DFT results

DFT-r2SCAN run on tetragonal Te4 Ti5 (I4/m) finished: unit cell volume = 390.3 Å³, number of atoms in the cell = 18, volume per atom = 21.69 Å³